formula  space group  method  computed minimum direct gap minus fundamental gap from G0W0, excluding exciton binding [eV]
HgZnS2  R3m  G0W0 from r²SCAN  0.00
Hg2 Te3 Zn1  No. 9  G0W0 from r²SCAN  0.00